Pm-3m KTaO3(110) on P63/m Si3N4(10-10) by r²SCAN+rVV10 with HSE06 band edges => valence offset (film less substrate) -1.82 eV, conduction offset (film less substrate) -4.18 eV
orthorhombic zinc orthostannate (010) [spinel (110)]/cubic copper(I) iodide (110) heterointerface by r²SCAN+rVV10 with HSE06 band edges => valence offset (film less substrate) -2.12 eV, conduction offset (film less substrate) -1.86 eV
I-42m Cu2CdGeTe4(110) on R-3m KBiS2(10-14) by r²SCAN+rVV10 with HSE06 band edges => valence offset (film less substrate) 1.23 eV
orthorhombic calcium zirconate (001)/orthorhombic strontium pyroniobate (010) heterointerface by r²SCAN+rVV10 with HSE06 band edges => valence offset (film less substrate) 0.504 eV, conduction offset (film less substrate) 2.08 eV